DFT results

r2SCAN + SOC run on K₃Ca₂PaTe₆ (C2/m) finished: valence spin splitting = 0.00 meV, valence spin splitting coefficient α = 0.00 eV Å, conduction spin splitting = 0.00 meV, conduction spin splitting coefficient α = 0.00 eV Å
r2SCAN + SOC run on Ba₂PbF₈ (Cm) finished: valence spin splitting = 0.00 meV, conduction spin splitting = 0.00 meV
r2SCAN + SOC run on La2PH2I (P-3m1) finished: valence spin splitting = 0.00 meV, valence spin splitting coefficient α = 0.00 eV Å, conduction spin splitting = 0.00 meV, conduction spin splitting coefficient α = 0.00 eV Å
r2SCAN + SOC run on ZnSnO2 (C2/m) finished: valence spin splitting = 0.00 meV, valence spin splitting coefficient α = 0.00 eV Å, conduction spin splitting = 0.00 meV, conduction spin splitting coefficient α = 0.00 eV Å
r2SCAN + SOC run on C5H4AgF3N2O3S (C2/c) finished: valence spin splitting = 0.00 meV, valence spin splitting coefficient α = 0.00 eV Å, conduction spin splitting = 0.00 meV, conduction spin splitting coefficient α = 0.00 eV Å
r2SCAN + SOC run on CeClF3 (C2/m) finished: valence spin splitting = 0.00 meV, valence spin splitting coefficient α = 0.00 eV Å, conduction spin splitting = 0.00 meV, conduction spin splitting coefficient α = 0.00 eV Å
r2SCAN + SOC run on Cs2Rb5Au3O2 (I4/mmm) finished: valence spin splitting = 0.00 meV, valence spin splitting coefficient α = 0.00 eV Å, conduction spin splitting = 0.00 meV, conduction spin splitting coefficient α = 0.00 eV Å
r2SCAN + SOC run on La₂LuSbO₇ (Imma) finished: valence spin splitting = 0.00 meV, valence spin splitting coefficient α = 0.00 eV Å, conduction spin splitting = 0.00 meV, conduction spin splitting coefficient α = 0.00 eV Å
r2SCAN + SOC run on Sn(HF₂)F₃ (C2/c) finished: valence spin splitting = 0.00 meV, valence spin splitting coefficient α = 0.00 eV Å, conduction spin splitting = 0.00 meV, conduction spin splitting coefficient α = 0.00 eV Å
r2SCAN + SOC run on Cs2TeI2Cl4 (I4/mmm) finished: valence spin splitting = 0.00 meV, valence spin splitting coefficient α = 0.00 eV Å, conduction spin splitting = 0.00 meV, conduction spin splitting coefficient α = 0.00 eV Å
r2SCAN + SOC run on TaO2 (I41/a) finished: valence spin splitting = 0.00 meV, valence spin splitting coefficient α = 0.00 eV Å, conduction spin splitting = 0.00 meV, conduction spin splitting coefficient α = 0.00 eV Å
r2SCAN + SOC run on GaBrF (P-1) finished: valence spin splitting = 0.00 meV, valence spin splitting coefficient α = 0.00 eV Å, conduction spin splitting = 0.00 meV, conduction spin splitting coefficient α = 0.00 eV Å
r2SCAN + SOC run on beryllium telluride (BeTe) (R3̄m) finished: valence spin splitting = 0.00 meV, valence spin splitting coefficient α = 0.00 eV Å, conduction spin splitting = 0.00 meV, conduction spin splitting coefficient α = 0.00 eV Å
r2SCAN + SOC run on cubic perovskite CsHgF₃ finished: valence spin splitting = 0.00 meV, valence spin splitting coefficient α = 0.00 eV Å, conduction spin splitting = 0.00 meV, conduction spin splitting coefficient α = 0.00 eV Å
r2SCAN + SOC run on KSrInCl₆ (P3̄1c) finished: valence spin splitting = 0.00 meV, valence spin splitting coefficient α = 0.00 eV Å, conduction spin splitting = 0.00 meV, conduction spin splitting coefficient α = 0.00 eV Å
r2SCAN + SOC run on Cs₂TiSe₄ (C2/m) finished: valence spin splitting = 0.00 meV, valence spin splitting coefficient α = 0.00 eV Å, conduction spin splitting = 0.00 meV, conduction spin splitting coefficient α = 0.00 eV Å